Simulation summary

Sc$_2$Mg$_2$Ag$_3$Zn (P-4m2) was studied in r2SCAN, where its quadrupole coupling size (Mg) equals 0.526 MHz, its highest NQR line (Mg) equals 0.140 MHz and its field gradient Vzz (Zn) equals -0.02 ×10²¹ V/m².
Ca$_2$MnP$_2$ (Ibam) was studied in r2SCAN, where its quadrupole coupling size (Mn) equals 14.9 MHz, its highest NQR line (Mn) equals 4.13 MHz, its field gradient Vzz (P) equals -0.94 ×10²¹ V/m² and its field gradient's asymmetry (P) equals 0.01.